Calculated properties

Mn2SiSe4 (I-42m) by PBEsol → cell volume (Z = 2) 333.2 Å³, volume per atom 23.80 Å³
MgPbSn (Fmmm) by PBEsol → cell volume V (24 atoms) 616.9 Å³, volume per atom 25.70 Å³
Fe4Ni2Sb7Sc2V5 (#119) by PBEsol → cell volume (40 atoms) 678.0 Å³
BeCdSeTe (#25) by LDA → conventional cell volume (Z = 1) 96.68 Å³